r2SCAN+rVV10 predicts that SbPS (P1) has an electron mass within layers of 0.50 m_e, an electron density of states mass of 0.81 m_e, an effective density of conduction states at 300 K of 1.8e+19 per cm³, a distance to the next conduction band of 0.29 eV, a hole mass of 0.47 m_e and a hole mass within layers of 0.39 m_e.

r2SCAN+rVV10 gives Sn2Se3S (Pmn21) an electron mass within layers of 0.32 m_e, an electron density of states mass of 0.73 m_e, an effective density of conduction states at 300 K of 1.6e+19 per cm³, a distance to the next conduction band of 0.00 eV, a hole mass of 1.2 m_e and a hole mass within layers of 0.98 m_e.

r2SCAN+rVV10 predicts that monoclinic PaPbCl6 (C2/m, monoclinic) has an electron mass within layers of 1.2 m_e, an electron density of states mass of 3.4 m_e, an effective density of conduction states at 300 K of 1.5e+20 per cm³, a distance to the next conduction band of its spin of 0.15 eV, a distance to the conduction bottom of the other spin of 0.39 eV and a hole density of states mass of 23 m_e.

r2SCAN+rVV10 gives Pb15TiO17 (Pmm2) an electron mass within layers of 0.63 m_e, an electron density of states mass of 0.62 m_e, an effective density of conduction states at 300 K of 1.2e+19 per cm³, a distance to the next conduction band of 0.02 eV, a hole mass of 2.3 m_e and a hole mass within layers of 3.2 m_e.

r2SCAN+rVV10 gives orthorhombic LiCO2Br (Pmmn, orthorhombic) an electron mass within layers of 0.56 m_e, an electron density of states mass of 0.52 m_e, an effective density of conduction states at 300 K of 9.5e+18 per cm³, a distance to the next conduction band of 0.60 eV, a hole mass of 4.2 m_e and a hole mass within layers of 2.8 m_e.

r2SCAN+rVV10 gives Tl2TeF (C2/m) an electron mass within layers of 0.56 m_e, an electron density of states mass of 1.1 m_e, an effective density of conduction states at 300 K of 3e+19 per cm³, a distance to the next conduction band of 0.71 eV, a hole mass of 0.64 m_e and a hole mass within layers of 0.61 m_e.

r2SCAN+rVV10 predicts that monoclinic PaCdBr6 (C2/m, monoclinic) has an electron mass within layers of 1.4 m_e, an electron density of states mass of 2.0 m_e, an effective density of conduction states at 300 K of 7.1e+19 per cm³, a distance to the next conduction band of its spin of 0.18 eV, a distance to the conduction bottom of the other spin of 0.42 eV and a hole density of states mass of 23 m_e.

r2SCAN+rVV10 predicts that PdPoBr2 (P21/m) has an electron mass within layers of 0.51 m_e, an electron density of states mass of 1.3 m_e, an effective density of conduction states at 300 K of 3.6e+19 per cm³, a distance to the next conduction band of 0.00 eV, a hole mass of 0.58 m_e and a hole mass within layers of 0.55 m_e.

r2SCAN+rVV10 predicts that monoclinic AlPbBrCl4 (C2/m, monoclinic) has an electron mass within layers of 0.52 m_e, an electron density of states mass of 4.6 m_e, an effective density of conduction states at 300 K of 2.5e+20 per cm³, a distance to the next conduction band of 0.07 eV, a hole mass of 2.0 m_e and a hole mass within layers of 1.7 m_e.

r2SCAN+rVV10 gives ZnAu2F8 (C2/m) an electron mass within layers of 0.85 m_e, an electron density of states mass of 2.6 m_e, an effective density of conduction states at 300 K of 1.1e+20 per cm³, a distance to the next conduction band of 0.07 eV, a hole mass of 3.4 m_e and a hole mass within layers of 13 m_e.

r2SCAN+U+rVV10 gives FeOCl (Pmmn) an electron mass within layers of 1.9 m_e, an electron density of states mass of 7.8 m_e, an effective density of conduction states at 300 K of 5.5e+20 per cm³, a distance to the next conduction band of its spin of 0.10 eV, a hole mass of 1.2 m_e and a hole mass within layers of 0.91 m_e.

r2SCAN+U+rVV10 gives orthorhombic CrFeO2F2 (Pmm2, orthorhombic) an electron mass within layers of 2.7 m_e, an electron density of states mass of 11 m_e, an effective density of conduction states at 300 K of 9.3e+20 per cm³, a distance to the next conduction band of its spin of 0.23 eV, a hole mass of 3.5 m_e and a hole mass within layers of 2.3 m_e.

r2SCAN+rVV10 gives triclinic Ti2PdS6 (P-1, triclinic) an electron mass within layers of 0.40 m_e, an electron density of states mass of 1.4 m_e, an effective density of conduction states at 300 K of 4.2e+19 per cm³, a distance to the next conduction band of 0.23 eV, a hole mass of 1.0 m_e and a hole mass within layers of 0.67 m_e.

r2SCAN+U+rVV10 predicts that triclinic C12H24Cl2N4NiO18Sr2 (P-1, triclinic) has an electron mass within layers of 25 m_e, an electron density of states mass of 9.2 m_e, an effective density of conduction states at 300 K of 7e+20 per cm³, a distance to the next conduction band of its spin of 0.02 eV, a distance to the conduction bottom of the other spin of 0.02 eV and a hole mass of 15 m_e.

r2SCAN+rVV10 gives monoclinic HgTlO (C2/m, monoclinic) an electron mass within layers of 0.21 m_e, an electron density of states mass of 0.48 m_e, an effective density of conduction states at 300 K of 8.4e+18 per cm³, a distance to the next conduction band of 0.86 eV, a hole mass of 0.85 m_e and a hole mass within layers of 0.67 m_e.

r2SCAN+rVV10 predicts that orthorhombic HgLiSBr (Pmma, orthorhombic) has an electron mass within layers of 0.47 m_e, an electron density of states mass of 0.41 m_e, an effective density of conduction states at 300 K of 6.5e+18 per cm³, a distance to the next conduction band of 0.62 eV, a hole mass of 2.2 m_e and a hole mass within layers of 1.8 m_e.